rhombohedral SrHgO2 in R-3m
functional: PBEsol
stiffness matrix element C33: 193.3 GPa
stiffness matrix element C44: 4.39 GPa
Voigt-Reuss-Hill Poisson ratio ν_VRH: 0.393